{"compound": "C26H28Cl2N4O2RuS2", "space_group": "C2", "method": "r2SCAN+rVV10 shifted to the HSE06 gap", "refractive index at 589 nm at 30° to the c axis": 1.76, "refractive index at 589 nm for light polarized along b": 2.04, "refractive index at 589 nm in a direction 26° from the a axis": 2.35}
{"compound": "C20H20N6NiO10", "space_group": "P-1", "method": "r2SCAN+rVV10 shifted to the HSE06 gap", "index of refraction at 29° to the b-axis for a wavelength of 589 nm": 1.61, "refractive index at 589 nm at 42° to the c axis": 1.88, "refractive index at 589 nm at 50° to the c axis": 2.01}
{"compound": "Li2B3O4F3", "space_group": "P212121", "method": "r2SCAN shifted to the HSE06 gap", "refractive index na at 589 nm": 1.40, "refractive index at 589 nm for light polarized along b": 1.44, "refractive index for 589 nm light polarised parallel to the c-axis": 1.44}
{"compound": "rubidium thorium molybdenum oxide (Rb2ThMo3O12)", "space_group": "C2/c", "method": "r2SCAN shifted to the HSE06 gap", "refractive index at 589 nm for light polarized along b": 1.98, "refractive index at 589 nm at 32° to the c axis": 1.98, "refractive index at 589 nm in a direction 17° from the a axis": 2.01}
{"compound": "Ag2Cs6Br3Cl", "space_group": "C2/m", "method": "r2SCAN+rVV10 shifted to the HSE06 gap", "refractive index at 589 nm at 34° to the c axis": 1.99, "refractive index at 589 nm in a direction 48° from the a axis": 2.09, "refractive index at 589 nm for light polarized along b": 2.15}
{"compound": "zinc iron tantalum oxide (Zn2FeTa2O8)", "space_group": "C2/c", "method": "r2SCAN+U shifted to the HSE06 gap", "refractive index at 589 nm in a direction 27° from the a axis": 2.15, "refractive index at 589 nm for light polarized along b": 2.16, "refractive index at 589 nm at 28° to the c axis": 2.19}
{"compound": "bismuth indium gallium oxide (Bi2InGaO6)", "space_group": "P21/c", "method": "r2SCAN shifted to the HSE06 gap+SOC", "refractive index at 589 nm for light polarized along b": 2.54, "refractive index at 589 nm at 4° to the c axis": 2.58, "index of refraction at 589 nm approximately perpendicular to the bc-plane": 2.60}
{"compound": "Dy2Cu(SO4)2(TeO3)2", "space_group": "P-1", "method": "r2SCAN shifted to the HSE06 gap", "refractive index at 589 nm at 34° to the c axis": 1.74, "index of refraction at 56° to the b-axis for a wavelength of 589 nm": 1.81, "refractive index at 589 nm in a direction 8° from the a axis": 1.83}
{"compound": "barium bismuth cobalt oxide (BaBiCoO4)", "space_group": "P-1", "method": "r2SCAN+U shifted to the HSE06 gap", "refractive index at 589 nm at 45° to the c axis": 1.97, "refractive index at 589 nm in a direction 24° from the a axis": 2.04, "index of refraction at 33° to the b-axis for a wavelength of 589 nm": 2.14}
{"compound": "potassium lead sulfide (K2PbS2)", "space_group": "P21/c", "method": "r2SCAN+rVV10 shifted to the HSE06 gap", "refractive index at 589 nm for light polarized along b": 2.38, "refractive index at 589 nm at 27° to the c axis": 2.38, "refractive index at 589 nm in a direction 41° from the a axis": 2.51}
{"compound": "CdTc2O8 (cadmium pertechnetate)", "space_group": "P-3m1", "method": "r2SCAN+rVV10 shifted to the HSE06 gap", "refractive index at 589 nm (E ⊥ c)": 2.18, "refractive index for 589 nm light polarised parallel to the c-axis": 2.17}
{"compound": "Mn3OF8", "space_group": "P-1", "method": "r2SCAN+U shifted to the HSE06 gap", "index of refraction at 53° to the b-axis for a wavelength of 589 nm": 1.84, "refractive index at 589 nm at 40° to the c axis": 2.05, "refractive index at 589 nm in a direction 48° from the a axis": 2.19}
{"compound": "C9H17B9FeO2", "space_group": "P-1", "method": "r2SCAN+rVV10 shifted to the HSE06 gap", "refractive index at 589 nm in a direction 49° from the a axis": 1.81, "refractive index at 589 nm at 37° to the c axis": 1.84, "index of refraction at 3° to the b-axis for a wavelength of 589 nm": 1.93}
{"compound": "cesium neptunium chloride (CsNpCl6)", "space_group": "R-3m", "method": "r2SCAN+rVV10 shifted to the HSE06 gap", "refractive index at 589 nm (E ⊥ c)": 1.86, "refractive index for 589 nm light polarised parallel to the c-axis": 1.85}
{"compound": "gadolinium osmium oxide (Gd6OsO12)", "space_group": "R-3", "method": "r2SCAN shifted to the HSE06 gap", "refractive index at 589 nm (E ⊥ c)": 2.27, "refractive index for 589 nm light polarised parallel to the c-axis": 2.21}
{"compound": "Bi2MgInO6", "space_group": "R3", "method": "r2SCAN shifted to the HSE06 gap", "refractive index at 589 nm (E ⊥ c)": 2.71, "refractive index for 589 nm light polarised parallel to the c-axis": 2.32}